DFT (r2SCAN) gives DyRuSi (space group No. 62) a volume of the conventional unit cell of 212.4 Å³, a number of formula units Z of 4 and a volume per atom of 17.70 Å³.